First-principles data

Calculations on an oxygen-site vacancy (V(O)) in orthorhombic perovskite BiInO3 (space group Pna21) (4a site, fractional coordinates 0.17, 0.16, 0.23, growth limit where the defect forms most readily) with r²SCAN with HSE06 band edges (remark: further charges may be stable) yield a formation energy with Fermi level in mid gap of 1.64 eV.